Simulation summary

Q: What does r2SCAN meta-GGA give for ThSi2-type barium digermanide?
A: The calculated band gap is 0.00 eV.
As measured, BaGe2 (orthorhombic, Pnma) has a band gap of 1.0 eV.

Q: What does HSE06 hybrid DFT give for CsNa3U4Mo2O20 (P-1)?
A: The calculated band gap is 3.66 eV.

Q: What does HSE06 hybrid DFT give for C18H18AuN6NaO2S6 (P-1)?
A: The calculated band gap is 2.25 eV.

Q: What does r2SCANh give for Na2Ga2GeS6 (Fdd2) (using the r²SCAN-relaxed structure)?
A: The calculated band gap is 3.89 eV.
In the lab, it shows a band gap of 3.29 eV (orthorhombic).